First-principles data

We ran r²SCAN+U on Nd3FeO6 (neodymium iron oxide) (Cmc21, no. 36) and found that its vibrational entropy at 50 K is 16 J/(mol K), its vibrational entropy at 100 K is 59 J/(mol K), its vibrational entropy at 200 K is 148 J/(mol K), its vibrational entropy at 298 K is 223 J/(mol K), its vibrational entropy at 600 K is 378 J/(mol K) and its vibrational entropy at 1000 K is 501 J/(mol K).
When amorphous Fe62B31C7 is calculated with r2SCAN (remark: a learned potential made the glass), the lattice vibrational entropy at room temperature is 2.51 k_B per atom and the zero-point energy (ZPE) is 60.8 meV per atom.
When Chevrel-phase SnMo6S8 is calculated with r2SCAN, the energy above hull (E_hull) is 29 meV per atom, the E_coh is 4.80 eV/atom, the DOS(E_F) is 0.70 per eV per atom, the unrenormalized Sommerfeld coefficient γ_0 is 24.6 mJ/(mol K²), the ρ_calc is 5.57 g/cm^3 and the DFT+SOC formation energy is -0.749 eV/atom. In experiments on it, the Sommerfeld coefficient is 79 mJ/(mol K²) (Chevrel phase, derived from jump at Tc with strong-coupling correction, heat capacity jump).
When ordered Ba0.5Sr0.5Pd (Pmc21, no. 26) is calculated with r2SCAN, the energy above hull (E_hull) is 23 meV per atom, the E_coh is 3.58 eV/atom, the DOS(E_F) is 0.17 per eV per atom, the unrenormalized Sommerfeld coefficient γ_0 is 0.78 mJ/(mol K²) and the ρ_calc is 6.30 g/cm^3.
We ran r²SCAN+rVV10 on amorphous Zn54Ge30Sn16 oxide (remark: a learned potential made the glass) and found that its lattice vibrational entropy at room temperature is 2.53 k_B per atom and its zero-point energy (ZPE) is 67.5 meV per atom.
We ran PBEsol+DMFT on the (110) surface of WCr3 (Fm-3m) (6.2 Å film) and found that its γ_el is 14.772 mJ/(mol K²).
When the Hf-Bi compound Hf8Bi (I4/mmm, no. 139) is calculated with r2SCAN, the energy above hull (E_hull) is 22 meV per atom, the E_coh is 5.96 eV/atom, the DOS(E_F) is 0.80 per eV per atom, the unrenormalized Sommerfeld coefficient γ_0 is 16.92 mJ/(mol K²), the ρ_calc is 13.36 g/cm^3 and the DFT+SOC formation energy is -0.037 eV/atom.
We ran r2SCAN on Ti3AuO (titanium gold oxide) (Cmcm, no. 63) and found that its energy above hull (E_hull) is 40 meV per atom, its E_coh is 5.44 eV/atom, its DOS(E_F) is 0.64 per eV per atom, its unrenormalized Sommerfeld coefficient γ_0 is 7.50 mJ/(mol K²), its ρ_calc is 8.41 g/cm^3 and its DFT+SOC formation energy is -1.402 eV/atom.
We ran r2SCAN on LuMn2Ge2 (I4/mmm) and found that its energy above hull (E_hull) is 0.0 meV per atom, its E_coh is 4.21 eV/atom, its DOS(E_F) is 0.62 per eV per atom, its unrenormalized Sommerfeld coefficient γ_0 is 7.35 mJ/(mol K²) and its ρ_calc is 8.28 g/cm^3.
When Y2CrGaC (yttrium chromium gallium carbide) (P4/mmm, no. 123) is calculated with r2SCAN, the energy above hull (E_hull) is 52 meV per atom, the E_coh is 4.89 eV/atom, the DOS(E_F) is 0.45 per eV per atom, the unrenormalized Sommerfeld coefficient γ_0 is 5.35 mJ/(mol K²) and the ρ_calc is 5.37 g/cm^3.
When ZrTaN (zirconium tantalum nitride) (P4/nmm, no. 129) is calculated with r2SCAN, the energy above hull (E_hull) is 33 meV per atom, the E_coh is 7.42 eV/atom, the DOS(E_F) is 0.47 per eV per atom, the unrenormalized Sommerfeld coefficient γ_0 is 3.30 mJ/(mol K²), the ρ_calc is 10.95 g/cm^3 and the DFT+SOC formation energy is -1.274 eV/atom.
When BiCuTeO6 (P42nm, no. 102) is calculated with r²SCAN+U, the energy above hull (E_hull) is 101 meV per atom, the DOS(E_F) is 0.16 per eV per atom, the unrenormalized Sommerfeld coefficient γ_0 is 3.33 mJ/(mol K²), the ρ_calc is 7.41 g/cm^3 and the DFT+SOC formation energy is -0.957 eV/atom.